Computed values

| Compound | Space group | Functional | Result |
|---|---|---|---|
| Hf2TiC3 | Immm | PET-OMAD-S (machine-learned potential) | cell volume (Z = 2) 138.2 Å³ |
| PtVSSe3 | Pm | PBE+D3(BJ) | cell volume 114.8 Å³; number of atoms in the cell 6 |